Simulation summary

Crystal; Space group; System; Theory; Magnetic moment [Bohr magnetons per atom]
NaAs4O6Br; P6/mmm; -; r²SCAN+rVV10; 0.00
Zr2NiAs; P21/m; -; r2SCAN; 0.00
LiAlSi; F-43m; -; r²SCAN+rVV10; 0.00
TiRuCN; No. 123; in the TiHfCN lattice; WC; 0.27
PbSb2O6-type SrSb₂O₆; No. 162; -; HSE06; 0.00
Hf3GeO8; P2/c; -; HSE06; 0.00
BaY₂TiO₆; No. 4; -; r2SCAN; 0.00
TlI; No. 194; -; r²SCAN+rVV10; 0.00
CsZnAs; C2/m; -; r²SCAN+rVV10; 0.00
Mg2SnSe4; I-4; -; r²SCAN+rVV10; 0.00
Y₂Ga₃; No. 71; -; PBE; 0.00
PtGeO4; Fdd2; -; r2SCAN; 0.00
LiMgPd; No. 62; -; PBE; 0.00
LiPt₃Zn₂H; No. 123; -; r2SCAN; 0.00
Na3LaBi2; P-3m1; -; r²SCAN+rVV10; 0.00
Na₄Ba₃Bi₄; No. 71; -; r²SCAN+rVV10; 0.00